Computed values

Compound & Space group & Method & Remark & Piezoelectric charge coefficient d31 [pC/N] & Piezoelectric charge coefficient d32 [pC/N] & Piezoelectric charge coefficient d33 [pC/N] & Piezoelectric charge coefficient d35 [pC/N] \\
\hline
BeSnAsP & Cc & r2SCAN & signs depend on the cell's orientation & -0.4 & 0.4 & 0.1 & -0.2 \\